Computed values

Pd8Pt2Ga (C2/m) by r²SCAN → volume of the conventional unit cell 326.7 Å³, number of atoms in the cell 22, volume per atom 14.85 Å³
tetragonal Ca<sub>2</sub>ZrO<sub>4</sub> (I4/mmm) by LDA → volume of the conventional unit cell 191.9 Å³, number of formula units Z 2
monoclinic Cu<sub>2</sub>Mn<sub>3</sub>O<sub>8</sub> (C2/m) by r2SCAN+U → volume of the conventional unit cell (Z = 2) 261.8 Å³
B1 muriate of potash by PET-MAD-S 1.6 (machine-learned potential) → volume of the conventional unit cell (8 atoms) 248.6 Å³
monoclinic NbTaV<sub>2</sub>O<sub>8</sub> (Pm) by SevenNet-0 (machine-learned potential) → volume of the conventional unit cell (12 atoms) 140.9 Å³
cubic NiNbMo<sub>2</sub> (Fm-3m) by PET-OMat-S (machine-learned potential) → volume of the conventional unit cell 243.4 Å³, number of formula units Z 4
orthorhombic Sc<sub>3</sub>Ru<sub>2</sub>Ni (Cmmm) by r²SCAN → volume of the conventional unit cell 192.5 Å³, number of atoms in the cell 12
monoclinic Ag<sub>2</sub>CdGeS<sub>3</sub>Se (Cm) by MACE-MPA-0 (machine-learned potential) → volume of the conventional unit cell 394.4 Å³, number of atoms in the cell 16, volume per atom 24.65 Å³
C49-titanium disilicide by LDA → volume of the conventional unit cell 164.3 Å³, number of formula units Z 4, volume per atom 13.69 Å³
orthorhombic LaNi<sub>2</sub>Cu<sub>2</sub>Al (Cmmm) by r²SCAN → volume of the conventional unit cell (12 atoms) 185.6 Å³
SrMgZn3O5 (Cm) by PBEsol → volume of the conventional unit cell 226.6 Å³, number of formula units Z 2
monoclinic CdPbC<sub>4</sub>N<sub>4</sub>S<sub>4</sub> (C2) by HSE06 → volume of the conventional unit cell 622.6 Å³, number of atoms in the cell 28
cubic MgPdAgZn (F-43m) by r²SCAN → volume of the conventional unit cell (Z = 4) 249.0 Å³, volume per atom 15.56 Å³
Ca2ZnP2 (Cmc21) by LAK → volume of the conventional unit cell (20 atoms) 447.2 Å³, volume per atom 22.36 Å³
monoclinic Ru<sub>3</sub>Rh<sub>2</sub>Al<sub>5</sub> (P2/m) by MACE-MPA-0 (machine-learned potential) → volume of the conventional unit cell (10 atoms) 135.6 Å³
AlBNSb (P-6m2) by rVV10 → volume of the conventional unit cell 82.04 Å³, number of atoms in the cell 4, volume per atom 20.51 Å³
trigonal CrCdO<sub>6</sub>I (P312) by PBEsol (remark: not the ground state) → volume of the conventional unit cell 108.7 Å³, number of formula units Z 1
orthorhombic Ag<sub>2</sub>Nb(S<sub>2</sub>)(P<sub>2</sub>S<sub>6</sub>) (Pnma) by r2SCAN+D4 → volume of the conventional unit cell (104 atoms) 2194 Å³, volume per atom 21.10 Å³
trigonal BaCaN (P-3m1) by vdW-DF3-opt2 → volume of the conventional unit cell 167.6 Å³, number of formula units Z 2, volume per atom 27.93 Å³
NiSi2 (Fm-3m) by PET-OMAD-S (machine-learned potential) → volume of the conventional unit cell 157.0 Å³, number of atoms in the cell 12
rhombohedral Cd<sub>3</sub>HgSeTe<sub>3</sub> (R3m) by Stillinger-Weber (force field) → volume of the conventional unit cell (hexagonal axes) 775.4 Å³, number of formula units Z 3, volume per atom 32.31 Å³
cubic MnGa<sub>4</sub> (Im-3m) by HISS (remark: not the ground state; doubtful) → volume of the conventional unit cell (Z = 2) 186.5 Å³, volume per atom 18.65 Å³
rock-salt sodium bromide (Fm-3m) by HSE06 → volume of the conventional unit cell 215.1 Å³, number of atoms in the cell 8
rhombohedral CaGe<sub>2</sub>Br<sub>6</sub> (R-3m) by LDA → volume of the conventional unit cell (hexagonal axes, Z = 3) 752.7 Å³
orthorhombic CoF<sub>3</sub> (cobaltic fluoride) (Pnma) by r2SCAN+U → volume of the conventional unit cell (16 atoms) 197.3 Å³
rhombohedral barium metatitanate by PBEsol → volume of the conventional unit cell (hexagonal axes) 191.9 Å³, number of atoms in the cell 15
rhombohedral Y<sub>2</sub>CSe (R-3m) by r2SCAN+rVV10 → volume of the conventional unit cell (hexagonal axes, Z = 3) 240.2 Å³
tetragonal CdSe (cadmium(II) selenide) (P4<sub>2</sub>/mnm) by OFR2 → volume of the conventional unit cell 237.8 Å³, number of atoms in the cell 8
orthorhombic Sc<sub>3</sub>CoAl<sub>5</sub> (Amm2) by r²SCAN → volume of the conventional unit cell (18 atoms) 316.3 Å³
rhombohedral Mo<sub>3</sub>Pt<sub>2</sub>Cu<sub>3</sub> (R32) by MACE-MPA-0 (machine-learned potential) → volume of the conventional unit cell (hexagonal axes) 350.1 Å³, number of formula units Z 3, volume per atom 14.59 Å³
LaIn2 (Imma) by SevenNet-l3i5 (machine-learned potential) → volume of the conventional unit cell (Z = 4) 342.0 Å³
rhombohedral Ba<sub>3</sub>Sc<sub>4</sub>O<sub>9</sub> (R-3m) by HSE06 → volume of the conventional unit cell (hexagonal axes, 48 atoms) 688.3 Å³